DFT results

Crystal, Symmetry, System, Theory, Bulk modulus K [GPa]
LaYSi2, Amm2, -, DFT (r2SCAN), 77
Fe2Ti8O19, P-1, -, r2SCAN+U, 217
ZnInAsTe, R3m, -, r2SCAN+rVV10, 56
MnCo3Ga2, Cmmm, -, DFT (PBEsol), 204
Ag2GaAl6, Immm, -, DFT (r2SCAN), 87
Y3RhIr2, Cmmm, -, DFT (r2SCAN), 130
NaMgVO4, Cmcm, -, PET-OMAD-S (machine-learned potential), 90
Ca4As2S, I-42d, -, r2SCAN+rVV10, 50
La2Ni3CuAs4, P-4m2, -, DFT (r2SCAN), 118
NaEuCr2O8, I-4m2, -, DFT (r2SCAN), 72
RbKNaSb, P-3m1, -, DFT (PBEsol), 14
C14H8N6O4Pb, P2_12_12, -, r2SCAN+rVV10, 31
Ba2SnBi5, I4mm, same cell size and shape as Ba2AlBi5, DFT (PBEsol), 39
Ba5Si6, Cmmm, -, DFT (r2SCAN), 40
Mg2Au, P-62m, -, DFT (r2SCAN), 68
Ni5ZrO4(BO3)2, Pmc2_1, -, r2SCAN+U+rVV10, 174
ammonium aluminium carbonate hydroxide, Pnma, -, r2SCAN+rVV10, 50
YZrBi, I4/mmm, -, PET-OMAD-S (machine-learned potential), 74
Y2Ni2Al, Immm, -, DFT (r2SCAN), 96
Sr3CaSe4, Cmmm, -, r2SCAN+rVV10, 48
BaCuZn4, C2/m, -, DFT (r2SCAN), 42
Sc3IrZn2, Cmmm, -, DFT (r2SCAN), 105
BaMg2BiSb, P3m1, -, r2SCAN+rVV10, 39
half-Heusler ScPtSb, F-43m, -, DFT (PBEsol), 126